Computed values

Q: What does r2SCAN give for HfNi7 (P-6m2)?
A: The unit cell volume is 92.61 Å³ and the number of atoms in the cell is 8.

Q: What does SevenNet-0 (machine-learned potential) give for Sr2ZrHfO6 (P4mm)?
A: The cell volume V is 145.6 Å³, the number of atoms in the cell is 10 and the volume per atom is 14.56 Å³.

Task: estimate the r2SCAN result for La2RhAu (R-3m).
Answer: unit cell volume (hexagonal axes) 332.0 Å³, number of atoms in the cell 12 and volume per atom 27.67 Å³

Task: estimate the r2SCAN+rVV10 result for Zn4TeSe3 (R3m).
Answer: volume of the unit cell (hexagonal axes) 571.4 Å³ and number of formula units Z 3

Q: What does r2SCAN give for InAlN2 (Pmc21)?
A: The unit-cell volume is 102.1 Å³ and the number of formula units Z is 2.

Q: What does HSE06 give for Cs2Zn3Cd5P2As4 (Fmm2)?
A: The unit-cell volume is 1664 Å³ and the number of formula units Z is 4.

Q: What does SCAN+rVV10 give for NbV2Mo (F-43m)?
A: The cell volume is 236.7 Å³ and the number of atoms in the cell is 16.

Task: estimate the LDA result for MnFe3Co3Pt (P4mm) (remark: not the ground state; doubtful).
Answer: volume of the unit cell 84.96 Å³ and number of formula units Z 1

Q: What does vdW-DF-C09 give for MgPt5P (P4/mmm)?
A: The unit-cell volume (Z = 1) is 106.2 Å³.

Task: estimate the PBE result for SrTiO2Se (Pmm2).
Answer: unit cell volume 92.18 Å³ and number of formula units Z 1

Q: What does MACE-MPA-0+D3(BJ) (machine-learned potential) give for KLaSn2O6 (Fm-3m)?
A: The volume of the conventional unit cell (40 atoms) is 537.8 Å³.

Q: What does r2SCAN+rVV10 give for Cs2Ca2SbAs (Pmma)?
A: The unit cell volume is 474.5 Å³ and the number of formula units Z is 2.

Task: estimate the r2SCAN result for YMg2Rh3 (P-3m1).
Answer: unit cell volume 98.88 Å³ and number of atoms in the cell 6

Task: estimate the HSE06 result for Hg3Te2Cl2 (I213).
Answer: unit cell volume (28 atoms) 879.4 Å³ and volume per atom 31.41 Å³

Task: estimate the vdW-DF result for CuSnO2 (P4mm) (remark: doubtful: it relaxed to a cell whose proportions differ from the given one's by over 8%).
Answer: cell volume (4 atoms) 69.45 Å³

Q: What does PBEsol give for Re5Fe (Cmmm)?
A: The unit cell volume is 166.6 Å³ and the number of formula units Z is 2.

Q: What does r2SCAN give for InIr5 (P-3m1)?
A: The unit cell volume (Z = 1) is 90.58 Å³.

Q: What does r2SCAN+U give for ZnNiCoF6 (P-31c)?
A: The unit-cell volume is 201.2 Å³, the number of atoms in the cell is 18 and the volume per atom is 11.18 Å³.

Task: estimate the r2SCAN result for LiMgPt (F-43m).
Answer: unit cell volume (12 atoms) 224.2 Å³

Task: estimate the r2SCAN result for Cs2CdSnTe4 (I-42m).
Answer: cell volume V 649.3 Å³ and number of formula units Z 2

Q: What does PET-OMat-S (machine-learned potential) give for SrCaFeGeO6 (P4/nmm)?
A: The unit cell volume (20 atoms) is 230.0 Å³.

Q: What does rev-vdW-DF2 give for Nb2VSnSe8 (P3m1)?
A: The volume of the conventional unit cell (Z = 1) is 272.8 Å³.

Task: estimate the vdW-DF-cx result for chalcopyrite AIS (I-42d).
Answer: conventional cell volume (Z = 4) 386.7 Å³ and volume per atom 24.17 Å³

Q: What does HSE06+D3 give for SiI3At (Pmn21)?
A: The volume of the unit cell (Z = 2) is 489.0 Å³ and the volume per atom is 48.90 Å³.